Computed values

HSE06+D3 run on TeF4 in P212121 finished: net magnetic moment = 0.00 μB/formula unit